Simulation summary

At the r2SCAN level, TlIr₂F₁₁ (Ibam) shows a μ_0M_s of 0.19 T.
At the r²SCAN+rVV10 level, CaYAsSe (R3m) shows a band gap pressure coefficient of -49.9 meV/GPa, a calculated band gap volume deformation potential of 3.19 eV, a calculated direct-gap volume deformation potential aV of 2.40 eV and a K of 64.0 GPa.
At the LMBJ level, Ge substituting for B in SrB2PtO6 (R-3) (1 in 8) shows a net spin magnetisation per cell of 1 Bohr magnetons and a maximum spin magnetic moment on a single atom of 0.705 Bohr magnetons.
At the r²SCAN shifted to the HSE06 gap level, Ra₂LuTaO₆ (Fm3̄m) shows a direct absorption edge (α = 10 μm⁻¹) of 5.37 eV, an optical absorption coefficient for vertical transitions at a wavelength of 589 nm of 0.00 per μm and an ideal solar conversion efficiency of a 0.5 micron thick PV cell without phonon-assisted absorption of 0.0 %.